DFT results

Task: estimate the mBEEF result for WC-type ZrTe.
Answer: unit cell volume (2 atoms) 47.17 Å³ and volume per atom 23.58 Å³

Q: What does HSE06 give for Rb₄IBr₃F₄ in Amm2?
A: The cell volume V is 687.0 Å³, the number of formula units Z is 2 and the volume per atom is 28.63 Å³.

Q: What does rVV10 give for TiSn₃S₆Te₂ in P3m1?
A: The volume of the conventional unit cell (Z = 1) is 299.1 Å³ and the volume per atom is 24.92 Å³.

Task: estimate the r2SCAN+rVV10 result for LaMnSbO in P4/nmm.
Answer: volume of the conventional unit cell (8 atoms) 170.3 Å³ and volume per atom 21.29 Å³

Task: estimate the MACE-MPA-0 (machine-learned potential) result for CuAuSn in I4/mmm.
Answer: conventional cell volume (12 atoms) 226.5 Å³ and volume per atom 18.87 Å³

Q: What does r2SCAN give for Cr3IrO8 in Cmmm?
A: The cell volume is 234.7 Å³, the number of formula units Z is 2 and the volume per atom is 9.780 Å³.

Q: What does optB88-vdW give for Cs₅P₅Se₁₂ in P4̄?
A: The unit cell volume is 1460 Å³, the number of atoms in the cell is 44 and the volume per atom is 33.19 Å³.

Q: What does rVV10 give for NbReMo₂Se₈ in Pmm2?
A: The volume of the unit cell is 256.8 Å³, the number of atoms in the cell is 12 and the volume per atom is 21.40 Å³.